- La6Mg5Sn (space group Cmmm): r²SCAN bulk resistivity times mean free path along the axis where the product is largest 32.7 ×10⁻¹⁶ Ω m²
- Ca2Pd6Ge (space group C2/m): r²SCAN bulk resistivity times mean free path along the axis where the product is largest 28.8 ×10⁻¹⁶ Ω m²
- AgAuZn (space group P-6m2): r²SCAN bulk resistivity times mean free path along the axis where the product is largest 9.60 ×10⁻¹⁶ Ω m²
- HfTi2Bi (space group P4/mmm): r²SCAN bulk resistivity times mean free path along the axis where the product is largest 22.3 ×10⁻¹⁶ Ω m²
- CaScHfPt2 (space group I-4m2): r²SCAN bulk resistivity times mean free path along the axis where the product is largest 17.9 ×10⁻¹⁶ Ω m²
- HfVSi (space group P4/nmm): r²SCAN bulk resistivity times mean free path along the axis where the product is largest 29.3 ×10⁻¹⁶ Ω m²
- Dy3NiSi2 (space group Pnma): r²SCAN bulk resistivity times mean free path along the axis where the product is largest 73.9 ×10⁻¹⁶ Ω m², transport spin polarization 7 %
- V2Pd9Zn (space group P4/mmm): r²SCAN bulk resistivity times mean free path along the axis where the product is largest 32.4 ×10⁻¹⁶ Ω m²
- La2AuTe (space group Cmcm): r2SCAN+rVV10 bulk resistivity times mean free path along the axis where the product is largest 39.0 ×10⁻¹⁶ Ω m²
- Ti3Ru4Zn (space group R-3m): r²SCAN bulk resistivity times mean free path along the axis where the product is largest 13.1 ×10⁻¹⁶ Ω m²
- Mg11Pd4Au9 (space group Cmmm): r²SCAN bulk resistivity times mean free path along the axis where the product is largest 17.0 ×10⁻¹⁶ Ω m²
- V8Mo3 (space group C2/m): r²SCAN bulk resistivity times mean free path along the axis where the product is largest 8.04 ×10⁻¹⁶ Ω m²
- HfZr2Ni2Pd2Sb4 (space group Pm): r²SCAN bulk resistivity times mean free path along the axis where the product is largest 121 ×10⁻¹⁶ Ω m²
- Pd2CuAg6 (space group C2/m): r²SCAN bulk resistivity times mean free path along the axis where the product is largest 10.9 ×10⁻¹⁶ Ω m²
- YSc2Ni9 (space group R-3m): r²SCAN bulk resistivity times mean free path along the axis where the product is largest 21.2 ×10⁻¹⁶ Ω m², transport spin polarization 8 %
- TiNiAl2 (space group P4/mmm): r²SCAN bulk resistivity times mean free path along the axis where the product is largest 25.7 ×10⁻¹⁶ Ω m²
- La6Sn2SbTe3 (space group C2/m): r2SCAN+rVV10 bulk resistivity times mean free path along the axis where the product is largest 57.8 ×10⁻¹⁶ Ω m²
- Ag2CrO2 (space group P-3m1): r2SCAN+U bulk resistivity times mean free path along the axis where the product is largest 26.8 ×10⁻¹⁶ Ω m², transport spin polarization -23 %
- BaNiN (space group Pnma): r²SCAN bulk resistivity times mean free path along the axis where the product is largest 558 ×10⁻¹⁶ Ω m²
- Au5Ge2Sb2 (space group C2/m): r²SCAN bulk resistivity times mean free path along the axis where the product is largest 27.3 ×10⁻¹⁶ Ω m²
- Hf2TiNi2 (space group Immm): r²SCAN bulk resistivity times mean free path along the axis where the product is largest 20.9 ×10⁻¹⁶ Ω m²
- ScZrPd4Ga2 (space group P-6m2): r²SCAN bulk resistivity times mean free path along the axis where the product is largest 19.7 ×10⁻¹⁶ Ω m²
- Rb6(AsF6)F6 (space group R-3): r²SCAN bulk resistivity times mean free path along the axis where the product is largest 232 ×10⁻¹⁶ Ω m², transport spin polarization -100 %
- Ba3ScNb2O9 (space group P-3m1): r²SCAN bulk resistivity times mean free path along the axis where the product is largest 27.7 ×10⁻¹⁶ Ω m²
- Ta7Mo5 (space group Cmmm): r²SCAN bulk resistivity times mean free path along the axis where the product is largest 12.0 ×10⁻¹⁶ Ω m²
- ZrIr5Al4 (space group P4/mmm): r²SCAN bulk resistivity times mean free path along the axis where the product is largest 20.6 ×10⁻¹⁶ Ω m²
- Zn3Ga (space group P21/m): r²SCAN bulk resistivity times mean free path along the axis where the product is largest 15.8 ×10⁻¹⁶ Ω m²
- YCu12 (space group I4/mmm): r²SCAN bulk resistivity times mean free path along the axis where the product is largest 16.3 ×10⁻¹⁶ Ω m²
- Pt9Cu2Au (space group P4/mmm): r²SCAN bulk resistivity times mean free path along the axis where the product is largest 9.00 ×10⁻¹⁶ Ω m²
- Ba2Ag5Ga5 (space group Amm2): r²SCAN bulk resistivity times mean free path along the axis where the product is largest 32.7 ×10⁻¹⁶ Ω m²
- Mo2AlC MAX phase: r²SCAN bulk resistivity times mean free path along the axis where the product is largest 21.4 ×10⁻¹⁶ Ω m²
- Ag2GaSnS4 (space group I-4): r²SCAN bulk resistivity times mean free path along the axis where the product is largest 140 ×10⁻¹⁶ Ω m², transport spin polarization -55 %